{"compound": "Ir3SnPb2", "space_group": "R32", "method": "SCAN+rVV10", "mean atomic volume [Å³ per atom]": 19.9}
{"compound": "KNaYF₅", "space_group": "C2/c", "method": "r2SCAN", "mean atomic volume [Å³ per atom]": 18.4}
{"compound": "NaCa₂BiCl₈", "space_group": "P2/m", "method": "r²SCAN+rVV10", "mean atomic volume [Å³ per atom]": 27.5}
{"compound": "Cd3HgS4", "space_group": "Amm2", "system": "-0.75% biaxial strain in the (010) plane", "method": "Stillinger-Weber (force field)", "mean atomic volume [Å³ per atom]": 27.0}
{"compound": "ordered Mg₂.₅Zn₀.₅Cu₂", "space_group": "P4/mmm", "method": "r2SCAN", "mean atomic volume [Å³ per atom]": 15.6}
{"compound": "γ-titanium aluminide", "space_group": "P4/mmm", "method": "optB88-vdW", "mean atomic volume [Å³ per atom]": 16.1}
{"compound": "ditantalum silicide", "space_group": "I4/mcm", "method": "PBEsol", "mean atomic volume [Å³ per atom]": 15.8}
{"compound": "Sr2MgHfS5", "space_group": "Cmc21", "method": "r2SCAN", "mean atomic volume [Å³ per atom]": 23.6}
{"compound": "WPt₂", "space_group": "Immm", "system": "+1% biaxial strain in the (001) plane", "method": "OFR2", "mean atomic volume [Å³ per atom]": 15.2}
{"compound": "InGaAl₂Sb₄", "space_group": "P4̄2m", "method": "LDA", "mean atomic volume [Å³ per atom]": 29.3}
{"compound": "C6H12AgN2O8", "space_group": "P-1", "system": "at 4 GPa", "method": "rVV10", "mean atomic volume [Å³ per atom]": 8.0}
{"compound": "Be₄CdTe₅", "space_group": "I4̄m2", "system": "-0.8% uniaxial strain along [001]", "method": "HISS", "mean atomic volume [Å³ per atom]": 24.4}